Pd in Im-3m by GFN1-xTB (tight binding) → cell volume V (2 atoms) 31.61 Å³, volume per atom 15.80 Å³
orthorhombic Rb2VO3 (rubidium vanadium oxide) in Cmcm by HSE06 → cell volume V (24 atoms) 411.6 Å³
monoclinic Pd8Cu2Si (palladium copper silicide) in C2/m by r²SCAN → cell volume V (Z = 2) 317.9 Å³
cubic ZnGa6PbAs8 (zinc gallium lead arsenide) in F-43m by r²SCAN → cell volume V (64 atoms) 1516 Å³